Computed values

With HSEsol, we obtain for tetragonal BeHgSi$_{2}$As$_{4}$ (No. 82) an electronic dielectric constant of 11.28, a wavenumber of the lowest optical phonon at the Γ point of 65 cm^-1 and an ω$_{max}$(Γ) with LO–TO splitting of 500 cm^-1.
Calculations on LiBeP (P4/nmm) with DFT (r2SCAN) yield an electronic dielectric constant of 7.49, an ε$_{0}$ − ε$_{∞}$ of 7.08, a refractive index (RI) of 2.74, a refractive index anisotropy (Δn) of 0.302, a reflectance in the transparent region below the gap of 0.216 and an electronic polarizability α$_{e}$ of 6.38 Å³ per formula unit.
With hybrid DFT (HSE06), we obtain for tetragonal NaPdPS$_{4}$ (No. 140) an electronic dielectric constant of 4.79, a refractive index (RI) of 2.19, a refractive index anisotropy (Δn) of 0.755, a reflectance in the transparent region below the gap of 0.139 and an electronic polarizability α$_{e}$ of 22.3 Å³ per formula unit.
With DFT (r2SCAN), we obtain for natrotantite (Na$_{2}$Ta$_{4}$O$_{11}$) an electronic dielectric constant of 4.76, an ε$_{0}$ − ε$_{∞}$ of 48.9, a refractive index (RI) of 2.18, a refractive index anisotropy (Δn) of 0.068, a reflectance in the transparent region below the gap of 0.138 and an electronic polarizability α$_{e}$ of 27.1 Å³ per formula unit.
With DFT (r2SCAN), we obtain for monoclinic ZnSe$_{2}$O$_{5}$ (zinc diselenite) (No. 15) an electronic dielectric constant of 3.78, an ε$_{0}$ − ε$_{∞}$ of 6.54, a refractive index (RI) of 1.95, a refractive index anisotropy (Δn) of 0.272, a reflectance in the transparent region below the gap of 0.103 and an electronic polarizability α$_{e}$ of 12.3 Å³ per formula unit.
Calculations on rhombohedral SrTi$_{4}$(AsO$_{4}$)$_{6}$ (No. 148) with hybrid DFT (HSE06) yield an electronic dielectric constant of 3.45, a refractive index (RI) of 1.86, a refractive index anisotropy (Δn) of 0.004, a reflectance in the transparent region below the gap of 0.090 and an electronic polarizability α$_{e}$ of 52.8 Å³ per formula unit.
With hybrid DFT (HSE06), we obtain for hexagonal BaAl(BO$_{3}$)F$_{2}$ (BABF) (No. 190) an electronic dielectric constant of 2.60, a refractive index (RI) of 1.61, a refractive index anisotropy (Δn) of 0.038, a reflectance in the transparent region below the gap of 0.055 and an electronic polarizability α$_{e}$ of 8.06 Å³ per formula unit.
With r²SCAN and r²SCAN+rVV10, we obtain for monoclinic Zn$_{2}$P$_{2}$S$_{6}$ (zinc phosphorus trisulfide) (No. 12) an electronic dielectric constant of 6.04, an ε$_{0}$ − ε$_{∞}$ of 7.38, a refractive index (RI) of 2.46, a refractive index anisotropy (Δn) of 0.557, a reflectance in the transparent region below the gap of 0.178 and an electronic polarizability α$_{e}$ of 29.6 Å³ per formula unit.